Ca3SiN (Pm-3m)
functional: PBEsol
atomic volume: 21.3 Å3/atom